First-principles data

With r²SCAN, we obtain for Ag1 Au3 Ca4 [Pmm2, no. 25] a principal component of the electric field gradient at the silver site of 6.18 ×10²¹ V/m² and an asymmetry parameter of the electric field gradient at Ag of 0.66. Calculations on C10H10Br8N2Sn [P-1] with r2SCAN+rVV10 yield a principal component of the electric field gradient at the nitrogen site of 2.56 ×10²¹ V/m², an asymmetry parameter of the electric field gradient at N of 0.75, a modulus of the nitrogen nuclear quadrupole coupling e²Qq/h of 1.26 MHz, a highest pure quadrupole resonance frequency of nitrogen of 1.18 MHz, a principal component of the electric field gradient at the tin site of 3.00 ×10²¹ V/m² and an asymmetry parameter of the electric field gradient at Sn of 0.16. With r2SCAN+rVV10, we obtain for At1 Br3 Zr1 [Cc, no. 9] a principal component of the electric field gradient at the zirconium site of -2.13 ×10²¹ V/m², an asymmetry parameter of the electric field gradient at Zr of 0.26, a modulus of the zirconium nuclear quadrupole coupling e²Qq/h of 9.05 MHz, a highest pure quadrupole resonance frequency of zirconium of 2.68 MHz, a principal component of the electric field gradient at the astatine site of 34.8 ×10²¹ V/m² and an asymmetry parameter of the electric field gradient at At of 0.70. Calculations on As1 Mn5 [C2/m, no. 12] with r²SCAN yield a principal component of the electric field gradient at the arsenic site of 5.08 ×10²¹ V/m², an asymmetry parameter of the electric field gradient at As of 0.94, a modulus of the arsenic nuclear quadrupole coupling e²Qq/h of 38.2 MHz and a highest pure quadrupole resonance frequency of arsenic of 21.7 MHz. With r²SCAN, we obtain for La5 Mg1 [R32, no. 155] a principal component of the electric field gradient at the magnesium site of 0.00 ×10²¹ V/m². Calculations on As1 Si2 Sr5 [I4/mcm, no. 140] with r²SCAN yield a principal component of the electric field gradient at the silicon site of 3.78 ×10²¹ V/m², an asymmetry parameter of the electric field gradient at Si of 0.31, a principal component of the electric field gradient at the arsenic site of 3.36 ×10²¹ V/m², an asymmetry parameter of the electric field gradient at As of 0.00, a modulus of the arsenic nuclear quadrupole coupling e²Qq/h of 25.2 MHz and a highest pure quadrupole resonance frequency of arsenic of 12.6 MHz. Calculations on As6 Ba3 Ce2 Zr1 [C2/m, no. 12] with r2SCAN+rVV10 yield a principal component of the electric field gradient at the zirconium site of 0.47 ×10²¹ V/m², an asymmetry parameter of the electric field gradient at Zr of 0.19, a modulus of the zirconium nuclear quadrupole coupling e²Qq/h of 1.99 MHz and a highest pure quadrupole resonance frequency of zirconium of 0.594 MHz. With r²SCAN, we obtain for Cr1 Fe2 Ni1 [I4/mmm, no. 139] a principal component of the electric field gradient at the nickel site of -3.65 ×10²¹ V/m², an asymmetry parameter of the electric field gradient at Ni of 0.00, a modulus of the nickel nuclear quadrupole coupling e²Qq/h of 14.3 MHz and a highest pure quadrupole resonance frequency of nickel of 7.15 MHz. With r²SCAN, we obtain for C1 Co2 Pa1 Si1 [Cmcm, no. 63] a principal component of the electric field gradient at the cobalt site of -1.28 ×10²¹ V/m², an asymmetry parameter of the electric field gradient at Co of 0.62, a modulus of the cobalt nuclear quadrupole coupling e²Qq/h of 13.0 MHz, a highest pure quadrupole resonance frequency of cobalt of 2.67 MHz, a principal component of the electric field gradient at the silicon site of 1.49 ×10²¹ V/m² and an asymmetry parameter of the electric field gradient at Si of 0.53. Calculations on Au2 Mg8 Pd1 [C2/m, no. 12] with r²SCAN yield a principal component of the electric field gradient at the palladium site of -2.04 ×10²¹ V/m², an asymmetry parameter of the electric field gradient at Pd of 0.45, a modulus of the palladium nuclear quadrupole coupling e²Qq/h of 32.5 MHz and a highest pure quadrupole resonance frequency of palladium of 9.40 MHz. With r²SCAN, we obtain for CsNa3(NO3)4 [R32] a principal component of the electric field gradient at the cesium site of -10.3 ×10²¹ V/m², an asymmetry parameter of the electric field gradient at Cs of 0.00, a modulus of the cesium nuclear quadrupole coupling e²Qq/h of 0.851 MHz, a highest pure quadrupole resonance frequency of cesium of 0.182 MHz, a principal component of the electric field gradient at the sodium site of 0.33 ×10²¹ V/m² and an asymmetry parameter of the electric field gradient at Na of 0.83. Calculations on Cr1 K1 Te3 Zn1 [P2_1/m, no. 11] with r2SCAN+rVV10 yield a principal component of the electric field gradient at the potassium site of -0.41 ×10²¹ V/m², an asymmetry parameter of the electric field gradient at K of 0.98, a modulus of the potassium nuclear quadrupole coupling e²Qq/h of 0.603 MHz, a highest pure quadrupole resonance frequency of potassium of 0.346 MHz, a principal component of the electric field gradient at the zinc site of -2.47 ×10²¹ V/m² and an asymmetry parameter of the electric field gradient at Zn of 0.04. Calculations on Br1 O2 Rb1 S1 [Pmmn, no. 59] with r2SCAN+rVV10 yield a principal component of the electric field gradient at the oxygen site of -9.45 ×10²¹ V/m², an asymmetry parameter of the electric field gradient at O of 0.64, a modulus of the oxygen nuclear quadrupole coupling e²Qq/h of 5.85 MHz and a highest pure quadrupole resonance frequency of oxygen of 1.64 MHz. Calculations on O3-type NaCoO2 with r2SCAN+U yield a principal component of the electric field gradient at the sodium site of -1.58 ×10²¹ V/m², an asymmetry parameter of the electric field gradient at Na of 0.00, a modulus of the sodium nuclear quadrupole coupling e²Qq/h of 3.97 MHz, a highest pure quadrupole resonance frequency of sodium of 1.98 MHz, a principal component of the electric field gradient at the cobalt site of -0.71 ×10²¹ V/m² and an asymmetry parameter of the electric field gradient at Co of 0.00. Calculations on Zr2AlSi [Pmmn] with r²SCAN yield a principal component of the electric field gradient at the aluminum site of 0.81 ×10²¹ V/m², an asymmetry parameter of the electric field gradient at Al of 0.78, a modulus of the aluminum nuclear quadrupole coupling e²Qq/h of 2.86 MHz, a highest pure quadrupole resonance frequency of aluminum of 0.785 MHz, a principal component of the electric field gradient at the silicon site of -0.53 ×10²¹ V/m² and an asymmetry parameter of the electric field gradient at Si of 0.88. Calculations on La2 Ni2 Y1 [Cmmm, no. 65] with r²SCAN yield a principal component of the electric field gradient at the lanthanum site of 7.60 ×10²¹ V/m², an asymmetry parameter of the electric field gradient at La of 0.24, a modulus of the lanthanum nuclear quadrupole coupling e²Qq/h of 37.9 MHz, a highest pure quadrupole resonance frequency of lanthanum of 8.07 MHz, a principal component of the electric field gradient at the yttrium site of -3.31 ×10²¹ V/m² and an asymmetry parameter of the electric field gradient at Y of 0.07. With r2SCAN+rVV10, we obtain for Au3 Sb2 Te2 [P-1, no. 2] a principal component of the electric field gradient at the antimony site of 14.3 ×10²¹ V/m², an asymmetry parameter of the electric field gradient at Sb of 0.66, a modulus of the antimony nuclear quadrupole coupling e²Qq/h of 187 MHz, a highest pure quadrupole resonance frequency of antimony of 52.4 MHz, a principal component of the electric field gradient at the tellurium site of 30.6 ×10²¹ V/m² and an asymmetry parameter of the electric field gradient at Te of 0.07. Calculations on Mn1 O11 P4 [P2_1/c, no. 14] with r2SCAN+U yield a principal component of the electric field gradient at the manganese site of 1.87 ×10²¹ V/m², an asymmetry parameter of the electric field gradient at Mn of 0.46, a modulus of the manganese nuclear quadrupole coupling e²Qq/h of 14.9 MHz and a highest pure quadrupole resonance frequency of manganese of 4.31 MHz. Calculations on Ga1 Ir1 Sc2 [P4/mmm, no. 123] with r²SCAN yield a principal component of the electric field gradient at the scandium site of 0.16 ×10²¹ V/m², an asymmetry parameter of the electric field gradient at Sc of 0.00, a modulus of the scandium nuclear quadrupole coupling e²Qq/h of 0.877 MHz, a highest pure quadrupole resonance frequency of scandium of 0.188 MHz, a principal component of the electric field gradient at the gallium site of 1.42 ×10²¹ V/m² and an asymmetry parameter of the electric field gradient at Ga of 0.00. With r²SCAN, we obtain for B4 Gd2 Rh5 [Fmmm, no. 69] a principal component of the electric field gradient at the gadolinium site of 16.8 ×10²¹ V/m², an asymmetry parameter of the electric field gradient at Gd of 0.79, a modulus of the gadolinium nuclear quadrupole coupling e²Qq/h of 517 MHz, a highest pure quadrupole resonance frequency of gadolinium of 284 MHz, a principal component of the electric field gradient at the boron site of 0.70 ×10²¹ V/m² and an asymmetry parameter of the electric field gradient at B of 0.75. Calculations on Ca1 Ge1 Hg1 [P6_3mc, no. 186] with r²SCAN yield a principal component of the electric field gradient at the calcium site of 0.44 ×10²¹ V/m², an asymmetry parameter of the electric field gradient at Ca of 0.00, a modulus of the calcium nuclear quadrupole coupling e²Qq/h of 0.435 MHz, a highest pure quadrupole resonance frequency of calcium of 0.093 MHz and an asymmetry parameter of the electric field gradient at Ge of 0.00. With r2SCAN+rVV10, we obtain for C7H3KN2O6 [C2/c, no. 15] a principal component of the electric field gradient at the potassium site of 2.70 ×10²¹ V/m², an asymmetry parameter of the electric field gradient at K of 0.40, a modulus of the potassium nuclear quadrupole coupling e²Qq/h of 3.94 MHz, a highest pure quadrupole resonance frequency of potassium of 2.02 MHz, a principal component of the electric field gradient at the nitrogen site of -2.40 ×10²¹ V/m² and an asymmetry parameter of the electric field gradient at N of 0.05. With r²SCAN, we obtain for Y7In3C2 [Cmmm] a principal component of the electric field gradient at the carbon site of 0.26 ×10²¹ V/m² and an asymmetry parameter of the electric field gradient at C of 0.23. Calculations on InSb2Se3 [P-3m1] with r2SCAN+rVV10 yield a principal component of the electric field gradient at the indium site of 7.37 ×10²¹ V/m², an asymmetry parameter of the electric field gradient at In of 0.00, a modulus of the indium nuclear quadrupole coupling e²Qq/h of 138 MHz and a highest pure quadrupole resonance frequency of indium of 22.9 MHz.